DFT results

MnGaGe (P4/nmm) by PBEsol+SOC (remark: other calculations of this phase find no net moment) → total magnetic moment 2.23 μB per formula unit